First-principles data

We ran r2SCAN on Al2Cu4MnTi (P4/mmm, tetragonal) and found that its average interband ε₂ between 800 and 2500 nm is 25.

We ran r2SCAN on Au2AgPdLa4 (R-3m, rhombohedral) and found that its Pd-site Vzz is 2.36 ×10²¹ V/m², its asymmetry parameter of the electric field gradient at Pd is 0.00, its magnitude of the Pd quadrupole coupling constant is 37.6 MHz, its highest Pd NQR frequency is 11.3 MHz, its Ag-site Vzz is -2.67 ×10²¹ V/m² and its asymmetry parameter of the electric field gradient at Ag is 0.00.

We ran r2SCAN on La2Cu2O5 (C2/c) and found that its nearest-neighbour Cu–O distance is 1.87 Å and its nearest-neighbour La–O distance is 2.38 Å.

We ran r2SCAN on the (001) surface of Sr2Cu(BO3)2 (P21/c) (ending in 2 O over SrB) and found that its depth of empty surface states below the conduction band minimum is 0.82 eV and its direction-averaged surface stress (tensile positive) is 0.6 N/m.

We ran HSE12s on the (010) facet of InNb2Ti2 (C2/m, monoclinic) (11.1 Å film) (remark: doubtful: it includes the strain energy of another functional's geometry) and found that its surface energy is 2.06 J/m2.

We ran r2SCAN on Ca3PtO6 (R-3) and found that its Ca-site Vzz is -1.86 ×10²¹ V/m², its asymmetry parameter of the electric field gradient at Ca is 0.26, its magnitude of the Ca quadrupole coupling constant is 1.84 MHz and its highest Ca NQR frequency is 0.391 MHz.

We ran r2SCAN-L on LaPd2Ga (R-3m) and found that its V/N is 20.9 A^3/atom.

We ran r2SCAN on SnPb3C2Ge2 (Pmm2) (-1.6% biaxial strain in the (001) plane) and found that its unit-cell parameter a is 3.831 Å, its length of lattice vector b is 4.073 Å, its unit-cell edge length c is 12.22 Å, its theoretical density is 7.920 g/cm^3, its nearest-neighbor distance averaged over all atoms is 2.407 Å and its shortest bond length from Sn to its first coordination sphere is 2.257 Å.

We ran DD-RSH-CAM+SOC on TaLaSr2O6 (R-3, rhombohedral) and found that its theoretical bandgap is 6.48 eV.

When amorphous Si95Al5 oxynitride with 85% N is calculated with r2SCAN+rVV10 (remark: a learned potential made the glass; this method failed its lab check; its conductivities tend to be low), the AF thermal conductivity at 600 K is 1.73 W m-1 K-1.

We ran MACE-MPA-0 (machine-learned potential) on SrPb3O4 (Cmmm, orthorhombic) and found that its ΘD (elastic) is 260.7 K.

When the (100) surface of Zn2TaN3 (Cmc21) is calculated with r2SCAN, the surface energy is 1.12 J/m2.

When Sn2AuSb (R3m, rhombohedral) is calculated with PBEsol, the DOS within ~0.2 eV of EF is 0.508 states/eV per atom, the mean Fermi velocity ⟨vF⟩ is 8.510 10⁵ m/s, the G_Hill is 14.33 GPa, the modulus of elasticity (Hill average) is 40.08 GPa, the single-crystal elastic constant C11 is 77.65 GPa and the single-crystal elastic constant C12 is 52.70 GPa.

When hole transport in Pd4Hf3As4 (Pm, monoclinic) is calculated with r2SCAN + SOC (remark: The undoped crystal's own electrons and holes change the coefficient by 10 μV/K or more up to 10²⁰ per cm³ at 300 K, up to 10²⁰ at 600 K and up to 10²¹ at 900 K, and the second set's often at heavier doping and lower temperature too. Those values, of which some even have their sign reversed, hang on the overlap, and on giving electrons and holes the same relaxation time. r2SCAN can close a real gap. HSE06 gives these bands no gap), the maximum power factor divided by relaxation time at room temperature is 4.4 ×10¹⁰ W/(m K² s), the maximum power factor divided by relaxation time at 600 K is 6.7 ×10¹⁰ W/(m K² s) and the maximum power factor divided by relaxation time at 900 K is 7.6 ×10¹⁰ W/(m K² s).

When Cu2PdSr2 (C2/c, monoclinic) is calculated with r2SCAN, the bare plasma frequency ωpl is 3.11 eV, the square root of the mean-square Fermi velocity is 4.21 ×10⁵ m/s, the ρλ is 23.4 ×10⁻¹⁶ Ω m², the minimum plasma frequency is 2.63 eV, the ħω_p (max) is 3.70 eV and the ρλ product along the best axis is 17.8 ×10⁻¹⁶ Ω m².

We ran time-dependent r2SCAN on FeAg2GeSe4 (Pmn2_1, orthorhombic) and found that its position of the main maximum of −Im(1/ε) in TD-DFT is 17.2 eV.